Task: estimate the r2SCAN with HSE06 band edges result for Mg_Ti in BaMg3TiN4 (Cm) (remark: further charges may be stable).
Answer: double acceptor level (1-/2-) above Ev 1.05 eV and double acceptor level (1-/2-) below Ec 2.27 eV